We ran GGA-PBEsol on Sc5Co (P-1) and found that its calculated electronic band gap is 0.00 eV.

When I substituting for Se (ISe) in CuP$_{2}$Se (Pbca) is calculated with r2SCAN+rVV10 with HSE06 band edges, the donor level (0/+) above E$_{v}$ is 0.61 eV and the donor level (0/+) below E$_{c}$ is 0.85 eV.

When Ca$_{3}$(SO$_{4}$)$_{3}$·2H$_{2}$O (C2) is calculated with HSE, the calculated minimum direct band gap is 7.88 eV and the calculated E$_{g}$ (with SOC) is 7.88 eV.

We ran r²SCAN on Mg$_{2}$AsN$_{3}$ (Cmc2$_{1}$) and found that its shortest As–N distance is 1.76 Å and its shortest Mg–N distance is 2.07 Å.